Crystal  Space group  Method  Result
AgMgP₂O₇  C2, #5  r2SCAN meta-GGA  electron effective mass mn* (density of states) 9.6 m_0; conduction-band effective DOS at room temperature 7.4e+20 cm^-3; separation between the lowest conduction band and the next one of the same spin 4.72 eV; hole mass 13 m_0; hole density-of-states effective mass 13 m_0; effective valence band density of states (300 K) 1.2e+21 cm^-3
LiCeSn₂Br₈  P2/m, #10  r2SCAN+U  electron effective mass mn* (density of states) 22 m_0; conduction-band effective DOS at room temperature 2.6e+21 cm^-3; separation between the lowest conduction band and the next one of the same spin 0.00 eV; separation between the spin-up and spin-down conduction band minima 0.81 eV; hole density-of-states effective mass 19 m_0; effective valence band density of states (300 K) 2.1e+21 cm^-3
Cs₃Li₂UCl₉  P3̄m1, #164  r2SCAN+U  electron effective mass mn* (density of states) 8.1 m_0; conduction-band effective DOS at room temperature 5.8e+20 cm^-3; separation between the lowest conduction band and the next one of the same spin 0.00 eV; separation between the spin-up and spin-down conduction band minima 0.93 eV; hole mass 24 m_0; hole density-of-states effective mass 6.3 m_0
NaB₁₅  I2₁2₁2₁, #24  r2SCAN meta-GGA  electron effective mass mn* (density of states) 1.4 m_0; conduction-band effective DOS at room temperature 4.1e+19 cm^-3; ΔE to next CB 1.25 eV; hole mass 0.81 m_0; hole density-of-states effective mass 1.3 m_0; effective valence band density of states (300 K) 3.7e+19 cm^-3
Y₂Ag₅F₁₂  C2/m, #12  r2SCAN meta-GGA  electron effective mass mn* (density of states) 17 m_0; conduction-band effective DOS at room temperature 1.8e+21 cm^-3; separation between the lowest conduction band and the next one of the same spin 1.27 eV; hole density-of-states effective mass 14 m_0; effective valence band density of states (300 K) 1.4e+21 cm^-3; energy offset ΔE to the next same-spin valence band 0.04 eV
NaCa₂MnBr₈  P2/m, #10  r2SCAN+U+rVV10  electron effective mass mn* (density of states) 13 m_0; conduction-band effective DOS at room temperature 1.1e+21 cm^-3; separation between the lowest conduction band and the next one of the same spin 2.84 eV; hole mass 2.7 m_0; hole density-of-states effective mass 3.3 m_0; effective valence band density of states (300 K) 1.5e+20 cm^-3
MgMn₅Cr(PO₄)₆  P1, #1  r2SCAN+U  electron effective mass mn* (density of states) 1.9 m_0; conduction-band effective DOS at room temperature 6.7e+19 cm^-3; separation between the lowest conduction band and the next one of the same spin 0.72 eV; separation between the spin-up and spin-down conduction band minima 0.21 eV; hole mass 5.4 m_0; hole density-of-states effective mass 4.3 m_0
Na₃AgF₇  Cm, #8  r2SCAN meta-GGA  electron effective mass mn* (density of states) 4.5 m_0; conduction-band effective DOS at room temperature 2.4e+20 cm^-3; separation between the lowest conduction band and the next one of the same spin 0.24 eV; hole density-of-states effective mass 21 m_0; effective valence band density of states (300 K) 2.4e+21 cm^-3; energy offset ΔE to the next same-spin valence band 0.08 eV